Calculated properties

Rb₄V₆O₁₂(TeO₆)(TeO₃)₂ [R3̄c, rhombohedral] was studied in r2SCAN, where its net moment equals 0.00 μB/atom.
Within PBEsol, CoAuCu [P3m1, trigonal] ((112̄0) in-plane biaxial strain of +3%, no out-of-plane cell relaxation) is found to have a net moment of 0.58 μB/atom.
Within r2SCAN+U+rVV10, CrF5 [Pbcm] is found to have a net moment of 0.00 μB/atom.
ScRe₂ [Fd3̄m, cubic] was studied in r2SCAN, where its net moment equals 0.00 μB/atom.